At the PET-OMat-S (machine-learned potential) level, zinc-blende SiGe (space group F-43m) shows a unit cell volume (8 atoms) of 175.6 Å³.

According to DFT (PBEsol), Zr$_{4}$TiSn$_{3}$O$_{16}$ (space group Pmm2) has a unit-cell volume (Z = 1) of 293.9 Å³ and a volume per atom of 12.25 Å³.